First-principles data

When YLuV$_{2}$O$_{8}$ in I$\bar{4}$m2 is calculated with r²SCAN (remark: doubtful), the harmonic average of the effective mass of holes over crystal directions is 4.976 mₑ.

We ran GGA-PBEsol on BaLuAgS$_{3}$ in Cmcm (+0.5% biaxial strain in the (001) plane) and found that its harmonic average of the effective mass of holes over crystal directions is 0.515 mₑ.

We ran GGA-PBEsol on Ca₂UP₂O₁₀ in C2/m, monoclinic (remark: doubtful) and found that its harmonic average of the effective mass of holes over crystal directions is 3.390 mₑ.

When Au$_{2}$GeSe$_{3}$ in Cmc2$_{1}$ (-0.75% biaxial strain in the (100) plane) is calculated with r2SCAN+D3(BJ), the harmonic average of the effective mass of holes over crystal directions is 0.728 mₑ, the E(ε) − E(0) is 0.401 meV per atom and the mean in-plane stress (negative in compression) is -0.337 GPa.

When half-Heusler TaIrGe is calculated with AM05, the harmonic average of the effective mass of holes over crystal directions is 0.661 mₑ.

We ran r²SCAN on ZrMnCoGe in F$\bar{4}$3m and found that its harmonic average of the effective mass of holes over crystal directions is 0.424 mₑ.

When BiSb$_{5}$Te$_{9}$ in P3m1 is calculated with BEEF-vdW (remark: doubtful: the gap is so narrow that the bands may be inverted), the harmonic average of the effective mass of holes over crystal directions is 0.169 mₑ.

We ran TASK on Ag$_{2}$CdSiS$_{2}$Se$_{2}$ in Fmm2 and found that its harmonic average of the effective mass of holes over crystal directions is 0.788 mₑ.

We ran r²SCAN on Mg$_{2}$Cd$_{2}$BeTe$_{5}$ in R3m and found that its harmonic average of the effective mass of holes over crystal directions is 0.339 mₑ.

We ran BEEF-vdW on RbSnH2 in C2 (remark: doubtful) and found that its harmonic average of the effective mass of holes over crystal directions is 1.372 mₑ.

We ran rSCAN on YScIn$_{2}$N$_{4}$ in P4mm (remark: doubtful) and found that its harmonic average of the effective mass of holes over crystal directions is 0.751 mₑ.

When HgZn4S2Te3 in Cm (-2.25% biaxial strain in the (001) plane, other dimensions held) is calculated with r²SCAN, the harmonic average of the effective mass of holes over crystal directions is 0.231 mₑ, the E(ε) − E(0) is 11.45 meV per atom and the mean in-plane stress (negative in compression) is -3.210 GPa.

When Li2InScSSe3 in P1 (on the lattice of Li2InAlSSe3) is calculated with GGA-PBEsol (remark: doubtful), the harmonic average of the effective mass of holes over crystal directions is 0.962 mₑ.

We ran SOGGA on Ti₂Ni₂AlBi in I4̄2d, tetragonal (remark: doubtful) and found that its harmonic average of the effective mass of holes over crystal directions is 1.181 mₑ.

When Mg$_{2}$V$_{2}$IBr$_{7}$ in Cm is calculated with rVV10 (remark: not the ground state), the harmonic average of the effective mass of holes over crystal directions is 2.756 mₑ, the Voigt–Reuss–Hill shear modulus is 11.96 GPa, the Young's modulus E in the Hill approximation is 30.56 GPa, the highest Γ-point phonon frequency of the simulation cell is 265.2 1/cm, the highest spin moment of any atom is 2.655 μB and the alloy formation enthalpy from the P2/m parent compounds MgVI$_{4}$ and MgVBr$_{4}$ is 5.178 meV per atom.

We ran DFT-LDA on KIrSe$_{2}$ in R$\bar{3}$m and found that its harmonic average of the effective mass of holes over crystal directions is 0.755 mₑ.

We ran vdW-DF2 on Cd$_{5}$SSe$_{4}$ in I$\bar{4}$ and found that its harmonic average of the effective mass of holes over crystal directions is 0.170 mₑ.

We ran r²SCAN on YIn$_{3}$Ge$_{4}$O$_{14}$ in R$\bar{3}$m and found that its harmonic average of the effective mass of holes over crystal directions is 1.504 mₑ.

When krypton in P6$_{3}$/mmc is calculated with LDA (VWN) (remark: doubtful), the harmonic average of the effective mass of holes over crystal directions is 3.028 mₑ.

We ran SCAN+rVV10 on RbLi₂SeCl in I4mm, tetragonal (remark: doubtful: the cell isn't fully relaxed) and found that its harmonic average of the effective mass of holes over crystal directions is 1.638 mₑ.

When NaLiCa$_{2}$Br$_{6}$ in R3 is calculated with GGA-PBEsol, the harmonic average of the effective mass of holes over crystal directions is 0.988 mₑ.

When NaMgBi in F$\bar{4}$3m is calculated with r²SCAN, the harmonic average of the effective mass of holes over crystal directions is 0.117 mₑ.

We ran r2SCAN+rVV10 on MgIn$_{2}$SiO$_{6}$ in R$\bar{3}$ (on the lattice of MgY2SiO6) and found that its harmonic average of the effective mass of holes over crystal directions is 2.252 mₑ.

We ran HSE on barium gallate in C2 and found that its harmonic average of the effective mass of holes over crystal directions is 1.416 mₑ, its Voigt–Reuss–Hill shear modulus is 35.57 GPa, its Young's modulus E in the Hill approximation is 91.92 GPa, its highest Γ-point phonon frequency of the simulation cell is 798.5 1/cm, its Poisson's ratio (Voigt–Reuss–Hill average) is 0.292 and its isotropic aggregate V$_{P}$ is 4.880 km s⁻¹.